First-principles data

compound, space group, theory, photon-energy span of the hyperbolic band [eV], "CIE 1976 a,b chroma", lightness index L*, CIELAB a*, yellowness (b*), smallest principal plasma frequency ħω_p [eV]
Sc7Ga2Te2, Imm2, r2SCAN+rVV10, 0.00, 8, 74, -1, 8, 0.71